AsCsO₃ (Pbcm) | DFT-HSE06 | calculated energy gap 5.42 eV
LaO₃Sb (P2₁/m) | r2SCAN with spin–orbit coupling | r2SCAN-calculated gap including spin-orbit effects 1.78 eV
BCl₂O₃RbZn₂ (R32) | DFT-PBEsol | static relative permittivity 5.1
HfNb₂Pd₉ (I4/mmm) | DFT-r2SCAN | ⟨q_Bader⟩(Hf) 1.83 e | ⟨q_Bader⟩(Nb) 1.50 e | ⟨q_Bader⟩(Pd) -0.54 e
LiO₂Sm (P2₁/c), temperature: 300 K | DFT-r2SCAN | cutoff frequency for 50% of the phonon heat transport 53 cm^-1 | cutoff frequency for 90% of the phonon heat transport 348 cm^-1
La2Ag2O5 (C2/m), -3% biaxial strain in the (100) plane | DFT-HSE06 (remark: doubtful) | strain-induced change in total energy 19.54 meV/atom
F₈H₂KRh (P1̄) | r2SCAN+rVV10 | E_form -1.92 eV/atom
AlS₆Ti₂ (P3̄1m) | vdW-DF3-opt2 | magnetic moment 0.00 μB/atom
RhTe₆Ti₃ (R3̄) | DFT-r2SCAN | real dielectric function ε1(633 nm) 3.4 | imaginary part of the dielectric function at 633 nm 14
glassy silicon aluminum magnesium zirconium oxide (Al/(Si+Al+Mg+Zr) = 0.27, Mg/(Si+Al+Mg+Zr) = 0.25, Zr/(Si+Al+Mg+Zr) = 0.1) | r2SCAN with HSE06's shift (remark: a learned potential made the glass) | calculated Tauc-plot optical bandgap 5.816 eV | refractive index at a wavelength of 633 nm 1.658
P42/mnm RuO2(100) on Pnma Pd3B(001) | r2SCAN+rVV10 | work of separation 2.27 J/m2 | minimum interfacial distance 1.32 Å | work function of RuO₂ minus that of Pd₃B 0.807 eV
BaSr4Au2O8 (I4/mmm), O vacancy | r2SCAN with HSE06 band edges (remark: further charges may be stable) | spectral width of the emission at T = 300 K (e⁻ capture, initial q = +1) 0.53 eV
Nb3Mo2Rh (P4/mmm) | DFT-r2SCAN | perceptual lightness L* 86 | a* 0.00 | CIELAB b* (+ yellow, − blue) 9 | CIELAB chroma 9
CaRb₂SnTe₄ (I4̄2m) | DFT-r2SCAN | electron effective mass m* 0.46 m_0
Ba3Sc2Bi4 (C2/m), -1.5% biaxial strain in the (100) plane | DFT-HSE06 | calculated direct gap Eg,dir 0.997 eV
ordered Cd₀.₇₅Hg₀.₂₅S (Amm2) | DFT-PBEsol | orientationally averaged effective hole mass (harmonic average) 0.225 m_0 | optical transition energy (median) 4.770 eV
CuF₅Rh (C2/c) | r2SCAN+U+rVV10 | saturation magnetic polarisation Js 0.13 T
N₅Nb₂Ti₂V (P3m1) | DFT-HSE06 | N(E) within ~0.2 eV of EF 0.357 states/eV per atom
Ba₅O₁₀Sb₂ (Cmc2₁) | DFT-r2SCAN | largest electronic linear electro-optic coefficient r^el 0.42 pm/V
SSi (Cmc2₁), neutral vacancy on the S sublattice (V_S), S-rich conditions | r2SCAN+rVV10 | E_f (unrelaxed) 2.99 eV | Δμ_tot 0.0 Bohr magnetons
Ba₂MnScSe₅ (Cmc2₁) | r2SCAN+rVV10 (remark: metallic, and in good metals electrons carry most of the heat) | bulk modulus divided by modulus of rigidity 2.25 | vl 3.63 km/s | S-wave velocity VS 1.92 km/s | mean sound speed 2.14 km/s | TD 211 K | κph,min 0.45 W/(m K)
Ge32Se31S (Pm-3m) | DFT-r2SCAN | calculated energy gap 0.00 eV
InRh₄S₈ (F4̄3m) | DFT-r2SCAN | mean atomic volume 19.8 Å³/atom
Ti4Co3Ir (R-3m) | DFT-r2SCAN | bare conduction-electron plasma energy Ep 3.49 eV | lowest bulk plasmon energy 15.40 eV | solar absorptance αs (opaque) 48 % | daylight transmittance of a 10 nm film 19 % | width of the hyperbolic frequency range 0.00 eV | average interband ε₂ between 800 and 2500 nm 21